compound & symmetry & case & method & surface electron affinity [eV] \\
\hline
Sn6SiO8(100) & F-43m & terminated by a half layer of Sn, with 2 O beneath, from the bulk band edges & r²SCAN & 2.73 \\
BaTlSb(10-10) & P6_3mc & d_slab = 12.6 Å & HSE06 & 2.74 \\
magnetoplumbite-type calcium hexaaluminate(10-12) & - & terminated by a half layer of Al, with AlO beneath, from the bulk band edges & r²SCAN & 1.06 \\
C9H7AgBF4N7 & P21/m & (001) surface, ending in 2 F over B, from the bulk band edges & r²SCAN+rVV10 & 4.35 \\
WAlN2(11-20) & P3m1 & d_slab = 4.5 Å & HSE06 & 3.14 \\
Hf3Pt2Se10 & C2/m & sheet, 1 layer & r²SCAN+D3(BJ) & 4.63 \\
Mg2VI6 & P-31m & freestanding sheet, 1L & rVV10 & 3.37 \\
Ca2AuO2Br(11-20) & R-3m & d_slab = 3.8 Å & WC & 1.29 \\
ordered Mg0.25Zn0.75S(210) & P-43m & terminated by a half layer of Zn, with a half layer of S, Zn (out of MgZn) and 2 S beneath, from the bulk band edges & HSE06 & 3.02 \\
Cu4P3Se4(011) & P-1 & Se-terminated, with Cu beneath, from the bulk band edges & r²SCAN & 3.85 \\
silver diphosphide(10-1) & P2_1/c & P-terminated, with P and Ag beneath, from the bulk band edges & HSE06 & 4.25 \\
BeZn4Se3Te2 & Imm2 & (100) surface, 8.1 Å film & HSE06 & 3.23 \\